- C16H22Br6F2N2Sn (P-1): r2SCAN+rVV10 mean Bader effective charge Q_B of N -1.08 e, mean Bader effective charge Q_B of H 0.15 e, mean Bader effective charge Q_B of Sn 1.80 e, mean Bader effective charge Q_B of C 0.11 e, mean Bader effective charge Q_B of Br -0.56 e, mean Bader effective charge Q_B of F -0.70 e
- CrNi2Si3 (Pmc21): DFT-r2SCAN mean Bader effective charge Q_B of Cr 0.39 e, mean Bader effective charge Q_B of Ni -0.54 e, mean Bader effective charge Q_B of Si 0.23 e
- Hf2ZrMo (P4/mmm): DFT-r2SCAN mean Bader effective charge Q_B of Hf 0.57 e, mean Bader effective charge Q_B of Zr 0.22 e, mean Bader effective charge Q_B of Mo -1.36 e
- U2Pd2In (P4/mbm): DFT-r2SCAN mean Bader effective charge Q_B of U 1.42 e, mean Bader effective charge Q_B of Pd -1.23 e, mean Bader effective charge Q_B of In -0.37 e
- C2H5ClZn (Pbca): r2SCAN+rVV10 mean Bader effective charge Q_B of Zn 0.95 e, mean Bader effective charge Q_B of C -0.15 e, mean Bader effective charge Q_B of H 0.00 e, mean Bader effective charge Q_B of Cl -0.65 e
- CsLuCr2O8 (P-3m1): DFT-r2SCAN mean Bader effective charge Q_B of Cs 0.93 e, mean Bader effective charge Q_B of Lu 2.31 e, mean Bader effective charge Q_B of Cr 2.22 e, mean Bader effective charge Q_B of O -0.96 e
- Ta4W3 (R-3m): DFT-r2SCAN mean Bader effective charge Q_B of Ta 0.43 e, mean Bader effective charge Q_B of W -0.57 e
- CaAg4Au8 (I4/mmm): DFT-r2SCAN mean Bader effective charge Q_B of Ca 1.53 e, mean Bader effective charge Q_B of Ag 0.17 e, mean Bader effective charge Q_B of Au -0.28 e
- Sc3RuAg2 (P4/mmm): DFT-r2SCAN mean Bader effective charge Q_B of Sc 1.52 e, mean Bader effective charge Q_B of Ru -1.85 e, mean Bader effective charge Q_B of Ag -1.35 e
- Cs2Na2IrO4 (C2/m): DFT-r2SCAN mean Bader effective charge Q_B of Cs 0.81 e, mean Bader effective charge Q_B of Na 0.87 e, mean Bader effective charge Q_B of Ir 1.37 e, mean Bader effective charge Q_B of O -1.18 e
- BaYTe2 (R3m): r2SCAN+rVV10 mean Bader effective charge Q_B of Ba 1.20 e, mean Bader effective charge Q_B of Y 1.74 e, mean Bader effective charge Q_B of Te -1.47 e
- IrCuZn2 (I4/mmm): DFT-r2SCAN mean Bader effective charge Q_B of Ir -0.99 e, mean Bader effective charge Q_B of Cu 0.12 e, mean Bader effective charge Q_B of Zn 0.43 e